DFT results

C7H11N3O5 in P21 by r2SCAN+rVV10 -> unit cell volume (Z = 2) 431.1 Å³
cubic Laves phase ytterbium dialuminide by AM05 -> unit cell volume 470.9 Å³, number of atoms in the cell 24